DFT results

We ran PBEsol on SrTiV₂O₈ (P-3m1, trigonal) (started as P-3) and found that its energy relative to the P-3m1 structure is 0.00 meV/atom.